Simulation summary

## Rb$_{6}$MgS$_{4}$ (P6$_{3}$mc, #186)
r²SCAN+rVV10 results
m$_{e}$* (∥ ab): 0.46 m₀
electron effective mass along c: 0.49 m₀

## RbCrSbCl6 (C2)
r²SCAN+U+rVV10 results
electron effective mass along the b axis: 7.6 m₀
effective electron mass at 17° to the [101] direction: 13 m₀
effective electron mass at 18° to the [10$\bar{1}$] direction: 26 m₀

## Li$_{4}$SrN$_{2}$ (I4$_{1}$/amd, #141)
r²SCAN results
m$_{e}$* (∥ ab): 0.35 m₀
electron effective mass along c: 0.26 m₀

## Dion–Jacobson RbNdTa$_{2}$O$_{7}$ (P4/mmm, #123)
r²SCAN results
m$_{e}$* (∥ ab): 0.34 m₀